r2SCAN+rVV10 gives ScAgSb2 (space group P4/nmm, tetragonal) a total spin moment per formula unit of 0.00 μB. r2SCAN meta-GGA predicts that Ni7PtCu (space group Fmm2, orthorhombic) (remark: another spin order may be lower) has a magnetic moment of 5.43 μB/formula unit. BEEF-vdW predicts that MnZn4Sn (space group R3m, rhombohedral) has a total magnetic moment of 0.00 μB per formula unit. r2SCAN meta-GGA gives Fe5Pt2 (space group C2/m, monoclinic) a total magnetic moment of 15.05 μB per formula unit. r2SCAN meta-GGA predicts that HgAu2SiSe2S2 (space group C2, monoclinic) has a total spin moment of 0.00 μB/formula unit. r2SCAN meta-GGA predicts that ZrNbSb (space group Pnma) has a net magnetic moment of 0.00 μB per formula unit. r2SCAN+rVV10 predicts that alpha-Sr2CrO4 (remark: other calculations of this phase find no net moment) has a total magnetic moment per formula unit of 2.00 μB. r2SCAN meta-GGA gives Na2Au8InAl7 (space group I222, orthorhombic) a net magnetic moment of 0.00 μB/formula unit.